DFT results

We ran r2SCAN with spin–orbit coupling on holes in Sr6P3N in R-3 (remark: The undoped crystal's own electrons and holes change the coefficient by 10 μV/K or more up to 10¹⁸ per cm³ at 900 K, and the second set's often at heavier doping and lower temperature too. Those values hang on the gap, and on giving electrons and holes the same relaxation time. r2SCAN usually makes a gap too narrow; The holes are so heavy that they may hop rather than move in bands, which the calculation assumes) and found that its Seebeck coefficient at 900 K (doping 1e+19 per cm³) is 559 μV/K, its Seebeck coefficient at 900 K (doping 1e+20 per cm³) is 372 μV/K and its Seebeck coefficient at 900 K (doping 1e+21 per cm³) is 176 μV/K.
We ran r2SCAN with spin–orbit coupling on conduction electrons in reidite (zirconium orthosilicate) (remark: The electrons are so heavy that they may hop rather than move in bands, which the calculation assumes) and found that its Seebeck coefficient at 900 K (doping 1e+18 per cm³) is -888 μV/K, its Seebeck coefficient at 900 K (doping 1e+19 per cm³) is -689 μV/K, its Seebeck coefficient at 900 K (doping 1e+20 per cm³) is -491 μV/K and its Seebeck coefficient at 900 K (doping 1e+21 per cm³) is -292 μV/K.
When conduction electrons in In2HfS3 in P21/m is calculated with r2SCAN with spin–orbit coupling (remark: The undoped crystal's own electrons and holes change the coefficient by 10 μV/K or more up to 10¹⁹ per cm³ at 300 K, up to 10²⁰ at 600 K and up to 10²⁰ at 900 K, and the second set's often at heavier doping and lower temperature too. Those values hang on the gap, and on giving electrons and holes the same relaxation time. r2SCAN usually makes a gap too narrow. HSE06 gives these bands a gap of 0.11 eV), the Seebeck coefficient at 900 K (doping 1e+18 per cm³) is -35 μV/K, the Seebeck coefficient at 900 K (doping 1e+19 per cm³) is -45 μV/K, the Seebeck coefficient at 900 K (doping 1e+20 per cm³) is -120 μV/K and the Seebeck coefficient at 900 K (doping 1e+21 per cm³) is -91 μV/K.
When holes in BaSr2(AsO4)2 in R-3m is calculated with HSE06 with spin–orbit coupling (remark: The holes are so heavy that they may hop rather than move in bands, which the calculation assumes), the Seebeck coefficient at 900 K (doping 1e+18 per cm³) is 893 μV/K, the Seebeck coefficient at 900 K (doping 1e+19 per cm³) is 695 μV/K, the Seebeck coefficient at 900 K (doping 1e+20 per cm³) is 497 μV/K and the Seebeck coefficient at 900 K (doping 1e+21 per cm³) is 299 μV/K.
When positive charge carriers (holes) in SrGa2(P2O7)2 in P-1 is calculated with HSE06 with spin–orbit coupling (remark: The holes are so heavy that they may hop rather than move in bands, which the calculation assumes), the Seebeck coefficient at 900 K (doping 1e+18 per cm³) is 817 μV/K, the Seebeck coefficient at 900 K (doping 1e+19 per cm³) is 618 μV/K, the Seebeck coefficient at 900 K (doping 1e+20 per cm³) is 420 μV/K and the Seebeck coefficient at 900 K (doping 1e+21 per cm³) is 223 μV/K.
We ran HSE06 with spin–orbit coupling on conduction electrons in C4H9NaO7 in P-1 and found that its Seebeck coefficient at 900 K (doping 1e+18 per cm³) is -728 μV/K, its Seebeck coefficient at 900 K (doping 1e+19 per cm³) is -529 μV/K, its Seebeck coefficient at 900 K (doping 1e+20 per cm³) is -330 μV/K and its Seebeck coefficient at 900 K (doping 1e+21 per cm³) is -125 μV/K.
We ran r2SCAN with spin–orbit coupling on positive charge carriers (holes) in Sr3SiO in Pnma (remark: The undoped crystal's own electrons and holes change the coefficient by 10 μV/K or more up to 10¹⁸ per cm³ at 600 K and up to 10¹⁹ at 900 K, and the second set's often at heavier doping and lower temperature too. Those values hang on the gap, and on giving electrons and holes the same relaxation time. r2SCAN usually makes a gap too narrow. HSE06 gives these bands a gap of 0.71 eV) and found that its Seebeck coefficient at 900 K (doping 1e+18 per cm³) is 88 μV/K, its Seebeck coefficient at 900 K (doping 1e+19 per cm³) is 351 μV/K, its Seebeck coefficient at 900 K (doping 1e+20 per cm³) is 218 μV/K and its Seebeck coefficient at 900 K (doping 1e+21 per cm³) is 71 μV/K.
When conduction electrons in Ag2ScInO4 in P-3m1 is calculated with r2SCAN with spin–orbit coupling, the Seebeck coefficient at 900 K (doping 1e+18 per cm³) is -517 μV/K, the Seebeck coefficient at 900 K (doping 1e+19 per cm³) is -325 μV/K and the Seebeck coefficient at 900 K (doping 1e+20 per cm³) is -145 μV/K.